First-principles data

a learned potential, harmonic, at constant volume, on a structure that the potential relaxed and DFT didn't gives TiCrSbO₆ (space group P2/c, #13) a harmonic heat capacity at 298 K by a learned potential of 157.5 J/(mol K). r2SCAN predicts that Ga₃Fe (space group P4₂/mnm, #136) has a lattice vibrational entropy at 50 K of 10.8 J/(mol K), a lattice vibrational entropy at 100 K of 39.2 J/(mol K), a lattice vibrational entropy at 200 K of 89.6 J/(mol K), a lattice vibrational entropy at 298 K of 125.2 J/(mol K), a lattice vibrational entropy at 600 K of 192.0 J/(mol K) and a lattice vibrational entropy at 1000 K of 242.4 J/(mol K). r2SCAN predicts that Sr2Pd2Al (space group Fdd2) has a Cv(50 K) of 58.0 J/(mol K), a Cv(100 K) of 95.5 J/(mol K), a Cv(200 K) of 115.5 J/(mol K), a Cv(298 K) of 120.0 J/(mol K), a Cv(600 K) of 123.5 J/(mol K) and a Cv(1000 K) of 124.5 J/(mol K). PBEsol+DMFT gives Lu2Ni2In (space group P4/mbm) a γel of 6.820 mJ/(mol K²). r2SCAN+rVV10 gives Ca3Bi4 (space group Cmcm) an energy above the hull (EAH) of 48 meV per atom, an E_coh of 3.17 eV/atom, a DOS at EF of 0.38 per eV per atom, a Sommerfeld parameter γ from the bare DOS at EF of 6.23 mJ/(mol K²), a crystal density of 7.11 g/cm³ and a formation energy with SOC of -0.756 eV/atom. r2SCAN gives AlAuNb (space group P6̄m2, #187) an energy above the hull (EAH) of 113 meV per atom, an E_coh of 4.77 eV/atom, a DOS at EF of 0.64 per eV per atom, a Sommerfeld parameter γ from the bare DOS at EF of 4.53 mJ/(mol K²), a crystal density of 10.4 g/cm³ and a formation energy with SOC of -0.320 eV/atom. PBEsol+DMFT predicts that Al₅Mn₃ (space group P4/mmm, #123) has a γel of 78.096 mJ/(mol K²). r2SCAN gives Pd₆RuV₂ (space group C2/m, #12) an energy above the hull (EAH) of 61 meV per atom, an E_coh of 4.66 eV/atom, a DOS at EF of 0.90 per eV per atom, a Sommerfeld parameter γ from the bare DOS at EF of 19.17 mJ/(mol K²) and a crystal density of 10.72 g/cm³. r2SCAN gives Tb₂SiO₄Se (space group Pbcm, #57) a Cv(50 K) of 33.6 J/(mol K), a Cv(100 K) of 75.2 J/(mol K), a Cv(200 K) of 124.0 J/(mol K), a Cv(298 K) of 150.4 J/(mol K), a Cv(600 K) of 182.4 J/(mol K) and a Cv(1000 K) of 192.8 J/(mol K). r2SCAN, harmonic, at constant volume gives ZnRh₄Si₂ (space group P4/mmm, #123) an isochoric heat capacity at 298 K from r2SCAN harmonic lattice dynamics of 157.5 J/(mol K). r2SCAN predicts that amorphous W75Zr25 (remark: a learned potential made the glass; some cells are partly ordered) has a phonon entropy at room temperature of 4.58 k_B per atom and a zero-point energy per atom of 25.6 meV per atom. r2SCAN, quasi-harmonic to first order, at constant pressure, with the electrons' part, if any predicts that orthorhombic NiMo₂B₂ has a r2SCAN-calculated heat capacity Cp at room temperature of 99.0 J/(mol K).